Calculated properties

crystal, space group, system, method, remark, result
P-6m2 NbN(10-10) on P63mc AlN(10-10), -, -, r2SCAN+rVV10, this method failed a lab check: work of separation, work of separation W_sep 1.35 J m-2
cubic Ba8 O18 Pt4 Y3, Pm-3m, -, HSE06, -, largest sphere-integrated Pt moment magnitude 0.15 μB
monoclinic Cr1 O1 Se1, C2/m, -, r2SCAN, -, vibrational free energy F_vib at T = 50 K 52 meV atom⁻¹; vibrational free energy F_vib at T = 100 K 50 meV atom⁻¹; vibrational free energy F_vib at T = 200 K 39 meV atom⁻¹; vibrational free energy F_vib at T = 298 K 19 meV atom⁻¹; vibrational free energy F_vib at T = 600 K -81 meV atom⁻¹; vibrational free energy F_vib at T = 1000 K -270 meV atom⁻¹
W3CrO12, Cm, -, LDA, doubtful, hole effective mass (harmonic mean over directions) 1.607 m₀
monoclinic Ce1 F8 V2, C2/m, -, r2SCAN+U, -, closest V–F contact distance 1.94 Å; closest Ce–F contact distance 2.30 Å
tetragonal As1 Cr1 O6 Zn1, P4_2nm, -, r2SCAN+U, -, E above hull 147 meV atom⁻¹; mass per unit volume 5.56 g/cc
W4Mo4Cr, Fmmm, -, r2SCAN, -, closest Mo–Cr contact distance 2.69 Å; W–W nearest-neighbor distance 2.70 Å
orthorhombic Cu1 Mg5 Pd6, Immm, -, r2SCAN, elastically unstable, elastic stiffness constant C44 62.7 GPa; elastic stiffness constant C55 -14.1 GPa; elastic stiffness constant C66 63.7 GPa
orthorhombic Ni1 Sn7 Y3, Amm2, -, r2SCAN, -, imaginary part of the dielectric constant due to interband transitions at 3 eV 16; imaginary part of the dielectric constant due to interband transitions at 5 eV 6.9
substitutional Mg on Ge or Si sites at the Si0.5Ge0.5/Ge(001) interface, -, 2D concentration of 1.55×10¹⁴ atoms per cm², r2SCAN, the alloy is an ordered stand-in, segregation energy from bulk Ge 0.03 eV; interfacial segregation energy relative to bulk Si0.5Ge0.5 -0.41 eV; energy to move the dopant from the germanium interior to the Si0.5Ge0.5 interior 0.44 eV
Ba6Pb10Zr5O16Se4S6, I4/mmm, -, r2SCAN, -, ΔEf -2.30 eV atom⁻¹
rhombohedral Li1 O6 Sc1 Ti2, R3, -, r2SCAN, -, elastic shear modulus 70 GPa; E-modulus 182 GPa
rhombohedral ordered Sn0.5Ge0.5Sb, R-3m, -, HSE06, -, calculated E_gap with SO coupling 0.00 eV
YNi4Ga, Cmmm, -, PBEsol, -, calculated band gap 0.00 eV
Ru2IrO6, P321, -, r2SCAN, "metallic, and in good metals electrons carry most of the heat", ratio of bulk modulus to shear modulus 2.86; longitudinal sound velocity vL 6.50 km/s; sound velocity vT (shear mode) 3.17 km/s; average speed of sound 3.56 km/s; TD 486 K; lower limit of lattice thermal conductivity 1.5 W/m·K
non-crystalline ZnO-GeO2 (molar ratio 80:20), -, -, r2SCAN+rVV10, a learned potential made the glass, Cahill-Pohl minimum thermal conductivity at 300 K 0.91 W/m·K; high-temperature k_min from the Cahill model 1.0 W/m·K; longitudinal sound speed cL 4.92 km/s; transverse sound speed cT 2.43 km/s
Sc2Hf2ZrSi3, Cmcm, -, r2SCAN, -, V/N 18.6 Å3/atom
orthorhombic Mg2 Pt5 Sb1, Pbam, -, r2SCAN, -, closest Mg–Pt contact distance 2.69 Å; closest Pt–Sb contact distance 2.71 Å
orthorhombic La4 N1 Sb1 Si1, Cmcm, -, r2SCAN+rVV10, -, logarithmic volume derivative of the magnetic moment 1.17; modulus of hydrostatic compression 66.3 GPa
Sr5Se7, P-1, -, r2SCAN+rVV10 and r2SCAN, -, position of the strongest infrared absorption band 167 1/cm; integrated molar absorption coefficient of the strongest IR band 284 km/mol; total infrared intensity 1898 km/mol; max. polar LO freq. 257 1/cm
tetragonal Br6 K2 W1, I4/m, -, r2SCAN+U+rVV10 shifted to the HSE06 gap, -, ordinary refractive index at 589 nm 2.30; nc(589 nm) 2.04
orthorhombic Br8 Cr1 Na5, Cmmm, -, r2SCAN + spin-orbit coupling, -, spin magnetisation 0.09 T
V2O3(SeO4)2, C2/c, interstitial O, r2SCAN with HSE06 band edges, further charges may be stable, 0–0 transition energy for electron capture starting from charge state +1 1.87 eV; relaxation energy for electron capture in charge state +1 1.19 eV; peak emission energy Eem for electron capture at charge +1 (if radiative) 0.69 eV; emission bandwidth at 300 K for electron capture by a center of charge +1 0.64 eV
rhombohedral Nd3 Np1 S8 Tl3, R-3m, -, HSE06, 4f levels left out, calculated lowest direct bandgap 1.93 eV
TlGaCl5, P-1, -, r2SCAN+rVV10, -, V/N 29.3 Å3/atom
KPrS2, R-3m, "(10-14) surface, ending in S over KPr, from the bulk band edges", HSE06, 4f levels left out, CBM depth below vacuum 2.34 eV
VS, Pnma, +1% biaxial strain in the (001) plane, r2SCAN, -, lowest ω_opt(Γ) (< 0 if imaginary) 90.02 1/cm
InGaSe3, P61, -, HSE06, -, calculated band gap 2.33 eV
trigonal ordered Rb1.5Na0.5WO4, P-3m1, -, r2SCAN, without LO-TO splitting, top zone-centre optical mode 948 1/cm
Au1 In2 Pd2, -, "(100) film, ~11 Å thick, indexed on the ordered crystal's axes, outermost In replaced by Sb", PBEsol, -, average nearest-neighbour interatomic distance 2.712 Å; thickness d from the bottommost to the topmost atom 9.619 Å; substituent–host NN distance in the slab 2.730 Å
Fr8AmO6, R-3, -, r2SCAN+rVV10, -, closest Am–O contact distance 2.28 Å; closest Fr–O contact distance 2.69 Å
tetragonal Ga5 Ni1 Ru4, P4/mmm, -, r2SCAN, -, imaginary part of the dielectric constant due to interband transitions at 3 eV 10; imaginary part of the dielectric constant due to interband transitions at 5 eV 6.5